Simulation summary

Calculations on Ba$_{3}$CuRu$_{2}$O$_{9}$ (C2/m, monoclinic) with r2SCAN+U yield a net magnetic moment of 0.00 μB per formula unit. Calculations on WFe$_{2}$ (P6$_{3}$/mmc, hexagonal) with r2SCAN yield a magnetic moment per formula unit of 5.19 μB. With PBEsol, we obtain for Li5Au8Sn3 (Pm-3m) a magnetic moment of 0.00 μB/formula unit. With TPSS, we obtain for ZrFeH$_{2}$ (Cmmm, orthorhombic) (remark: another spin order may be lower) a total magnetization of 0.92 μB per formula unit. Calculations on MnAlTe4 (P2/m) with mBEEF (remark: other calculations of this phase find no net moment) yield a magnetic moment of 2.69 μB per formula unit. Calculations on La$_{6}$Ir$_{3}$O (Cmc2$_{1}$, orthorhombic) with r2SCAN yield a total spin moment per formula unit of 0.00 μB. Calculations on Co$_{2}$AlNi (P$\bar{6}$m2, hexagonal) with LAK (remark: another spin order may be lower) yield a net magnetic moment of 4.20 μB per formula unit. Calculations on ZrRu2N (P4/nmm) with HSE06 (remark: another spin order may be lower) yield a magnetic moment of 1.29 μB per formula unit. Calculations on Ruddlesden-Popper Sr$_{2}$MnO$_{4}$ with r2SCAN+U yield a net magnetic moment of 0.00 μB/formula unit. Calculations on LiFeHfO$_{4}$ (I$\bar{4}$m2, tetragonal) with r2SCAN yield a magnetic moment of 0.00 μB/formula unit. Calculations on orthorhombic Ni2TbB6 (Immm) with PBEsol (remark: 4f moments left out) yield a total magnetic moment of 0.00 μB per formula unit. Calculations on LaOs$_{2}$Be$_{2}$ (I4/mmm, tetragonal) with r2SCAN+rVV10 yield a net moment of 0.00 μB/formula unit. Calculations on Pt$_{8}$NiPd (P4/m, tetragonal) with HSEsol (remark: another spin order may be lower) yield a magnetic moment of 5.42 μB/formula unit. With r2SCAN, we obtain for NaCr3V2S8 (Cm) a total magnetic moment per formula unit of 7.0 μB. Calculations on Mn$_{2}$Ga$_{3}$ (P4/m, tetragonal) with r2SCAN yield a magnetic moment of 0.00 μB/formula unit. With HSE06, we obtain for Tl$_{2}$Cu$_{2}$SnTe$_{4}$ (Fmm2, orthorhombic) a total spin moment per formula unit of 0.00 μB.